DFT results

| Crystal | Symmetry | Functional | Result |
|---|---|---|---|
| Mg3B2S6 | Pnnm, orthorhombic | MACE-MPA-0 (machine-learned potential) | conventional cell volume (22 atoms) 404.1 Å³ |
| CaTiTa3V2Co2Ru4Sb7 | R3m | r²SCAN | conventional cell volume (hexagonal axes, Z = 3) 1180 Å³ |